Calculated properties

MgCd3Zn2S6 (space group P3m1), -3% biaxial strain in the (11-20) plane
functional: hybrid DFT (HSE06)
calculated VBM–CBM gap: 2.5 eV

zirconium gallium phosphide Zr6GaP2 (space group P-62m), +3% isotropic strain within the (0001) plane
functional: DFT (LDA)
calculated VBM–CBM gap: 0.0 eV

lead tin magnesium telluride PbSn2Mg2Te5 (space group I4mm), +2% [110] uniaxial strain
functional: M06-SX
calculated VBM–CBM gap: 0.9 eV

molybdenum disulphide (MoS2) (space group P63/mmc)
functional: GW (G₀W₀@r2SCAN)
calculated VBM–CBM gap: 1.8 eV

vanadium digermanide (VGe2) (space group P6222)
functional: DFT (r2SCAN)
calculated VBM–CBM gap: 0.0 eV

strontium europium palladium oxide SrEu2PdO5 (space group P4/mbm)
functional: DFT (r2SCAN)
calculated VBM–CBM gap: 0.1 eV

RbAg2F3 (space group Pmmn)
functional: hybrid DFT (HSE06)
calculated VBM–CBM gap: 2.1 eV

niobium germanide Nb8Ge (space group Fmmm), (010) slab, 9.7 Å thick layer
functional: DFT (r2SCAN)
calculated VBM–CBM gap: 0.0 eV